crystal	space group	theory	remark	total spin moment [μB per formula unit]
Rh1 S8 Sn4	No. 166	r²SCAN	-	0.64
Mg3 S7 Si2	No. 1	HSEsol	-	0.00
Cu4 Ru1 Zr5	No. 123	r²SCAN	-	2.56
As2 Fe1 Ni2 O9	No. 1	PBE+U	-	0.00
Au3 Ti1 Zn3	No. 148	GGA-PBEsol	-	0.39
Ca2 O6 Sr1 Te1	No. 7	r²SCAN	-	0.00
C1b MnPtSb	-	GGA-PBE	-	4.04
Cs1 Mo6 N21 Ti12	No. 162	r²SCAN	-	0.00
Fe2TiO4	Fd-3m	WC	other calculations of this phase find no net moment	8.00
RbAgTe	I41md	r²SCAN+rVV10	-	0.00
Hf1 Ru2 Ti1	No. 123	r²SCAN	-	0.00
NaMn3Fe4O12	Im-3	PBE+U	another spin order may be lower	30.0
Fe2WN3	P-6m2	r²SCAN	-	0.00
Ag1 Pa1 Te3	No. 63	r²SCAN+rVV10	-	0.00
Cl4 S2 Sc1 Y3	No. 156	r²SCAN+rVV10	-	0.00
Bi2 Te4 V1	No. 166	r²SCAN+rVV10	-	3.00
FeTi2Ga2	P4/mbm	GGA-PBEsol	another spin order may be lower	0.85
spinel MgAl2S4	-	r²SCAN+rVV10	-	0.00
β-Co(OH)2	-	r²SCAN+rVV10	-	0.00
Cr1 Cu2 F7 Ni1	No. 74	PBE+U	another spin order may be lower	1.00
Cr1 Nb1 O6 V1	No. 113	r²SCAN+U	-	4.00
Cr1 O3 Y1	No. 167	HSE06	-	0.00
Br48 Sb15 Tm1	No. 8	HSE06+D3	4f moments left out	0.00
Ag1 Cr1 Hf1 S4	No. 10	r²SCAN	-	0.00
As1 Sb3 Si8 Te4 Zr8	No. 35	r²SCAN	-	0.00
Ga4 Mn1 O8 Sr1	No. 44	r²SCAN	another spin order may be lower	5.00
Al1 Cu2 La1 Te4	No. 121	HSE06+D3	-	0.00
Al4 C4 Th1	No. 164	r²SCAN	-	0.00
Na5 Sn2	No. 166	r²SCAN+rVV10	-	0.00
Hf6FeAl2	P-62m	r²SCAN	-	0.00
Zn4CoIr7	C2	r²SCAN	another spin order may be lower	2.51
Hf1 Zr7	No. 187	r²SCAN	-	0.00